Computed values

Formula	Space group	System	Functional	Calculated Eg [eV]
Mg2IrZn2(001)	C2/c	13.2 Å film	hybrid DFT (HSE06)	0.0
Ga6Te2Se3S	Cm	-	SCAN+rVV10	1.5
LaCuGe3	Cmmm	-	DFT (r2SCAN)	0.0
Ru8Si	I4/mmm	-1.2% uniaxial strain along [110]	DFT (r2SCAN)	0.0
Sr4HfSn5O16	Cm	-	r2SCANh	3.6
RbInVCl6	P-31c	-	r2SCAN+U+rVV10	2.2
Rb2SiP4O13	P-1	-	DFT (r2SCAN)	6.2
WOI2	R-3	-	r2SCAN+rVV10	0.0